DFT results

## SrZn2Sn2 (P21/m)
DFT-r2SCAN results
ΔHf: -0.40 eV/atom

## Sc6HfIn (P4/mmm)
DFT-r2SCAN results
ΔHf: -0.12 eV/atom

## Zr6Co7Al16 (Fm-3m)
DFT-r2SCAN results
ΔHf: -0.57 eV/atom

## PbIn2SnCl6 (R3)
r2SCAN+rVV10 results
ΔHf: -1.17 eV/atom